Au<sub>2</sub>Se<sub>6</sub>As<sub>2</sub>F<sub>12</sub> in P-1 was studied in r2SCAN+rVV10, where its bulk over shear modulus equals 2.78, its longitudinal sound speed equals 2.79 km/s, its transverse sound speed equals 1.38 km/s, its mean sound speed equals 1.55 km/s, its Debye temperature equals 179 K and its minimum lattice thermal conductivity equals 0.47 W/(m K).